Simulation summary

[DFT-r2SCAN] Sc₂AuS (Cmcm): shear modulus = 44.9 GPa, E = 118 GPa, transverse contraction ratio = 0.32, volumetric mass density = 6.90 g/cm^3, bulk modulus = 106 GPa, universal anisotropic index = 1.5
[r2SCAN+rVV10] CdClF (R-3m): shear modulus = 14 GPa, E = 36 GPa